DFT results

r2SCAN with HSE06 band edges run on CaO₅Se₂ (Pbca, No. 61), substitutional Cl on the O site, Wyckoff 8c, x = 0.1, y = 0.52, z = 0.18, in the chemical potential limit that most favors the defect finished: formation energy with Fermi level in mid gap = 2.12 eV
r2SCAN with HSE06 band edges run on Ca₃O₆W (R3̄, No. 148), Ca vacancy defect, under the most favorable growth conditions for the defect finished: formation energy with Fermi level in mid gap = 2.00 eV
r2SCAN+rVV10 with HSE06 band edges run on alpha-GeTe, O in an interstitial position, under the most favorable growth conditions for the defect (remark: further charges may be stable) finished: formation energy with Fermi level in mid gap = 1.39 eV